Q: What does HSE06 give for the (110) kappa-alumina surface (terminated by AlO (out of Al5O8) over Al4O7 (out of Al5O8) and Al6O8, from the bulk band edges)?
A: The surface electron affinity χ is 1.05 eV.
Measurements on Al2O3 (amorphous) find a surface electron affinity of 3 eV.

Q: What does r²SCAN give for the (10-10) stillwellite-type lead borophosphate surface (terminated by O over O and PbP, from the bulk band edges)?
A: The surface electron affinity χ is 3.27 eV.